Computed values

Task: estimate the r2SCAN+rVV10 result for bilayer Mn2Ga2S5.
Answer: normal stiffness 44.1 GPa/nm, shear stiffness 12.3 GPa/nm and gap between the layers' outermost nuclei 3.168 Å